DFT results

## Th2Cd3Pb3 [Pmmm]
DFT (r2SCAN) results
bare intraband plasma frequency ħω_p: 5.03 eV
smallest principal value of unscreened ħω_p: 4.87 eV
lowest plasmon energy: 12.55 eV
−Re(ε)/Im(ε) at a wavelength of 633 nm: 0.51
solar absorptivity of the opaque material: 31 %
visible light transmission (VLT) through a 10 nm film: 27 %

## Li2VO2F [P-3m1]
r²SCAN+U results
calculated minimum direct band gap: 1.46 eV

## ScHf4Al [C2/m]
DFT (r2SCAN) results
bare intraband plasma frequency ħω_p: 2.94 eV
smallest principal value of unscreened ħω_p: 2.37 eV
lowest plasmon energy: 16.12 eV
−Re(ε)/Im(ε) at a wavelength of 633 nm: 0.17
solar absorptivity of the opaque material: 39 %
visible light transmission (VLT) through a 10 nm film: 23 %

## CaLaAuSn [F-43m]
DFT (r2SCAN) results
interband imaginary permittivity ε″ at 3 eV: 7.5
interband imaginary permittivity ε″ at 5 eV: 5.9

## Yb2CdSb2 [Cmc21]
r²SCAN + spin-orbit coupling results
remark: The undoped crystal's own electrons and holes change the coefficient by 10 μV/K or more up to 10²¹ per cm³ at 300 K, up to 10²¹ at 600 K and up to 10²¹ at 900 K, and the second set's often at heavier doping and lower temperature too. Those values, of which some even have their sign reversed, hang on the overlap, and on giving electrons and holes the same relaxation time. r2SCAN can close a real gap. HSE06 gives these bands no gap; The holes are so heavy that they may hop rather than move in bands, which the calculation assumes
Seebeck coefficient α at 300 K without doping: -66 uV/K
Seebeck coefficient α at 600 K without doping: -74 uV/K
Seebeck coefficient α at 900 K without doping: -79 uV/K

## CaSb2F12 [P-1]
r²SCAN + spin-orbit coupling results
spin-orbit-induced spin splitting in the valence band: 0.00 meV
coefficient α of the SOC-induced valence-band spin splitting: 0.00 eV Å
conduction-band spin splitting: 0.00 meV
coefficient α of the linear-in-k spin splitting in the conduction band: 0.00 eV Å

## Ti2GeO3 [C2/m]
r²SCAN+U results
maximum on-site magnetic moment: 0.63 Bohr magnetons
saturation magnetization: 0.00 T
absolute spin polarisation at the Fermi level: 49 %
energy change from FM to the most stable non-FM ordering: -68 meV per magnetic atom

## La3Cu2Sn4 [C2/m]
DFT (r2SCAN) results
orbital-resolved DOS at EF for La 5d (eV⁻¹ per La atom): 0.98
orbital-resolved DOS at EF for La 4f (eV⁻¹ per La atom): 0.054
orbital-resolved DOS at EF for Cu 3d (eV⁻¹ per Cu atom): 0.081
orbital-resolved DOS at EF for Sn 5s (eV⁻¹ per Sn atom): 0.016
orbital-resolved DOS at EF for Sn 5p (eV⁻¹ per Sn atom): 0.16

## CrAu4 [C2/m], biaxially strained by +4.5% in the (001) plane
hybrid DFT (HSE06) results
calculated VBM–CBM gap: 0.0 eV

## BaCdOS [P63mc]
hybrid DFT (HSE06) results
cell volume per atom: 24 Å³/atom

## Zr2AlSb3 [P-4m2]
DFT (r2SCAN) results
DOS at the Fermi level: 0.33 per eV per atom

## Ni2Te [Cmcm]
r²SCAN+rVV10 results
longest center-to-vertex distance in the Te coordination polyhedron: 2.482 Å

## Ca4Mg [C2/m]
DFT (r2SCAN) results
formation energy from the elements: 0.0 eV per atom

## Ag3InCl8 [C2/m]
r²SCAN+rVV10 results
single-layer thickness (outermost atoms, center to center): 2.98 Å
repeat distance per layer in the bulk: 5.67 Å
d_min (interlayer, atom to atom): 3.49 Å

## CaPt2GaPb [P4/nmm]
LAK results
density of states within about 0.2 eV of the Fermi energy: 0.475 states/eV per atom

## RbLiNbBr6 [P-31c]
r²SCAN+rVV10 results
saturation magnetization: 0.039 T

## YRh4In [F-43m]
DFT (r2SCAN) results
CIELAB lightness L*: 86
a* value: -1
b* value: 5
CIELAB chroma: 5

## LiAgSn2Te2F2 [P-4m2]
DFT-PBEsol results
remark: without LO-TO splitting
highest Γ-point phonon frequency: 314 cm-1

## NbRh3 [P63/mmc]
DFT (r2SCAN) results
average atomic basin volume of niobium from Bader analysis: 12.0 Å³
average atomic basin volume of rhodium from Bader analysis: 15.3 Å³

## Ga8P5Sb3 [Pm], neutral P antisite on the Ga site (P_{Ga}) (site 7 of 8), 32-atom cell, chemical potentials of the pure elements
BLYP results
remark: doubtful: it includes the strain energy of another functional's geometry
E_f: 1.6 eV

## YCo3Si [P4/nmm]
DFT (r2SCAN) results
cell volume per atom: 15 Å³/atom

## P63/mmc Nb2GaC(0001) on R-3m Ca2Pt3O8(0001)
r²SCAN+rVV10 results
shortest nearest-neighbour distance across the interface: 1.97 Å

## MgHg2S3 [Imm2], holes
HSE06 + spin-orbit coupling results
thermopower S with 1e+18 carriers/cm³ at 300 K: 514 uV/K
thermopower S with 1e+19 carriers/cm³ at 300 K: 318 uV/K
thermopower S with 1e+20 carriers/cm³ at 300 K: 153 uV/K
thermopower S with 1e+21 carriers/cm³ at 300 K: 62 uV/K

## Pb5ZnSe6 [C2/m]
HSE12 results
calculated lowest direct bandgap: 1.343 eV